At the PET-OMat-S (machine-learned potential) level, Ti3CoNi4Si4 [Pm, No. 6] shows a cell volume of 152.0 Å³, a number of atoms in the cell of 12 and a volume per atom of 12.67 Å³.
At the DFT (r2SCAN) level, Bi2UO6 [P-3m1] shows a cell volume of 125.0 Å³ and a number of formula units Z of 1.